First-principles data

formula & space group & case & functional & remark & result \\
\hline
CrMo$_3$N$_4$ & R$\bar{3}$m & - & DFT-PBEsol & doubtful & net magnetization 0.33 μB per atom \\
4H-SiC & - & Cl-Ga pair (Cl$_{C}$–Ga$_{Si}$) & DFT-HSE06 & - & binding energy for Cl$_{C}^{+3}$ + Ga$_{Si}^{-1}$ -> (Cl$_{C}$-Ga$_{Si}$)$^{+2}$ (energy released on pairing) 2.09 eV; binding energy for Cl$_{C}^{+2}$ + Ga$_{Si}^{-1}$ -> (Cl$_{C}$-Ga$_{Si}$)$^{+1}$ (energy released on pairing) 1.69 eV; binding energy for Cl$_{C}^{+1}$ + Ga$_{Si}^{-1}$ -> (Cl$_{C}$-Ga$_{Si}$)$^{0}$ (energy released on pairing) 1.37 eV; binding energy for Cl$_{C}^{0}$ + Ga$_{Si}^{-1}$ -> (Cl$_{C}$-Ga$_{Si}$)$^{-1}$ (energy released on pairing) 0.89 eV; binding energy for Cl$_{C}^{-1}$ + Ga$_{Si}^{-1}$ -> (Cl$_{C}$-Ga$_{Si}$)$^{-2}$ (energy released on pairing) 0.60 eV \\
rock-salt BaTe & Fm-3m & +3% biaxial strain in the (110) plane, other dimensions held & rev-vdW-DF2 & - & frequency of the lowest Γ-point optical mode (negative values denote imaginary frequencies) 76.34 cm⁻¹ \\
K$_4$H$_2$ClBr & P2/m & - & SevenNet-0 (machine-learned potential) & - & atomic volume 29.2 Å3/atom \\
SrLaZnRuO6 & Pc & - & r²SCAN and HSE06 & signs depend on the cell's orientation & piezoelectric coefficient e31 -0.05 C/m²; piezoelectric coefficient e32 0.10 C/m²; piezoelectric coefficient e33 0.19 C/m²; piezoelectric coefficient e35 -0.07 C/m² \\
Pt$_2$Sr$_3$ & R$\bar{3}$ & - & DFT-r2SCAN & - & number of interstitial electrons per formula unit 0.04 \\
Mg$_2$Y$_3$Ca$_2$ & Cmmm & - & DFT-r2SCAN & - & Mg quadrupolar coupling magnitude 0.969 MHz; highest nuclear quadrupole resonance frequency of magnesium 0.281 MHz \\
Sn$_2$IrCoNb$_2$ & Pm & - & r²SCAN shifted to the HSE06 gap & - & calculated excess of the optical onset over the energy gap 0.39 eV; energy at which direct absorption first reaches 10 per micrometre 2.11 eV; α$_{direct}$ at λ = 589 nm 9.9 per μm; η$_{max}$ of an ideal 0.5 μm thick solar cell (direct transitions only) 22.2 % \\
Pt$_2$MnMg & P4/mmm & - & DFT-r2SCAN & - & R at λ = 450 nm 49 %; R at λ = 550 nm 54 %; R at λ = 633 nm 57 %; R at λ = 650 nm 58 % \\
TaK$_2$SbO$_6$ & Fm$\bar{3}$m & - & DFT-r2SCAN & - & E above hull 13 meV per atom; atomisation energy per atom 5.27 eV per atom; density 6.31 g/cm3; E$_{form}$ (SOC) -2.338 eV per atom \\
NbAs (001)/rhombohedral GeTe (11$\bar{2}$0) junction & - & - & r²SCAN+rVV10 & - & closest atomic contact across the interface 2.54 Å \\
In$_2$Zn$_2$LaCa$_2$ & R$\bar{3}$m & - & DFT-r2SCAN & - & width of the photon-energy range with hyperbolic dispersion 0.00 eV; average interband contribution to Im(ε) in the 800–2500 nm range 29 \\
Rb$_2$SeOF$_4$ & Cmcm & - & DFT-r2SCAN & - & elastic stiffness constant C$_{11}$ 55.1 GPa; elastic stiffness constant C$_{12}$ 16.9 GPa; elastic stiffness constant C$_{13}$ 25.5 GPa; elastic stiffness constant C$_{22}$ 30.2 GPa; elastic stiffness constant C$_{23}$ 16.1 GPa; elastic stiffness constant C$_{33}$ 51.8 GPa \\
CaY2Ti2O7 & Cm & - & r²SCAN+U & - & maximum atomic magnetic moment μ$_{max}$ 0.66 μ_B; volume magnetization μ$_{0M}$ 0.08 T; magnetic energy difference ΔE = E$_{other}$ − E$_{FM}$ (lowest-energy other order) -6 meV per magnetic atom \\
Cu$_2$Ba$_3$K$_2$Sb$_2$S$_{10}$ & C2/m & conduction electrons & HSE06 + spin-orbit coupling & - & peak thermoelectric power factor per relaxation time at 300 K 8.4 ×10¹⁰ W/(m K² s); peak thermoelectric power factor per relaxation time at 600 K 19 ×10¹⁰ W/(m K² s); peak thermoelectric power factor per relaxation time at 900 K 25 ×10¹⁰ W/(m K² s) \\
Nb$_4$TiHf & P$\bar{1}$ & - & DFT-r2SCAN & - & 400–700 nm absorption cross section per volume of a sphere in water in the small-particle limit 15 μm²/μm³; 700–1350 nm absorption cross section per volume of a sphere in water in the small-particle limit 3.3 μm²/μm³ \\
Hf2TiS6 & C2/m & Ti on Hf's site, in the growth that favours it most & r²SCAN+rVV10 with HSE06 band edges & - & E$_{form}$ at the VBM (q = +2) 0.55 eV; E$_{form}$ at the VBM (q = 0) 0.14 eV; E$_{form}$ at the VBM (q = -1) 1.48 eV \\
K$_2$CaC$_2$O$_6$ & R$\bar{3}$m & - & DFT-r2SCAN & - & Fröhlich polaron binding energy E$_p$ (hole) 354 meV; Fröhlich binding energy for electrons 214 meV \\
AlGaMnO$_4$ & Cmcm & absolute temperature 600 K & r²SCAN+U & - & frequency at which the normalised accumulated lattice thermal conductivity reaches 50% 88 cm⁻¹; frequency at which the normalised accumulated lattice thermal conductivity reaches 90% 223 cm⁻¹ \\
TiAlN$_2$ (001) [rock salt (100)]/Ni$_3$S$_2$ (10$\bar{1}$1) junction & - & - & r²SCAN+rVV10 & - & ideal work of separation 2.60 J m-2; closest atomic contact across the interface 2.42 Å; work function of TiAlN$_2$ minus that of Ni$_3$S$_2$ -2.78 eV \\
FeK$_3$As$_2$O$_6$ & P$\bar{3}$m1 & - & r²SCAN+U & - & 3p orbital population per K atom (occupied states) 6.0; barycentre of the filled part of the K 3p band referenced to the valence band edge E$_v$ -12.41 eV; 3d orbital population per Fe atom (occupied states) 5.6; barycentre of the filled part of the Fe 3d band referenced to the valence band edge E$_v$ -6.43 eV; 4s orbital population per As atom (occupied states) 1.2; barycentre of the filled part of the As 4s band referenced to the valence band edge E$_v$ -7.44 eV \\
CdLiPTe$_4$ & I$\bar{4}$ & - & HSE12 & - & frequency of the lowest Γ-point optical mode (negative values denote imaginary frequencies) 28.58 cm⁻¹ \\
Ge$_3$Sb$_4$ & P$\bar{4}$3m & - & r²SCAN+rVV10 & - & atomic volume 29.0 Å3/atom \\
La$_2$Si$_4$CN$_6$ & Pnma & - & DFT-r2SCAN & - & heat of formation -1.36 eV per atom \\